Calculated properties

formula  symmetry  system  theory  result
SnPdPr  #62  -  DFT-r2SCAN  average interband dielectric loss factor ε″ over the 800–2500 nm band 23
Cd2GeAs4  #62  calculated at 300 K  DFT-r2SCAN  cutoff frequency for 50% of the phonon heat transport 25 cm-1; cutoff frequency for 90% of the phonon heat transport 66 cm-1
Sn4Pt2Pd  #8  -  MACE-MPA-0 (machine-learned potential)  bulk modulus K 95 GPa
Pt3Ti2Mg  #123  -  DFT-r2SCAN  DOS(E_F) 0.44 per eV per atom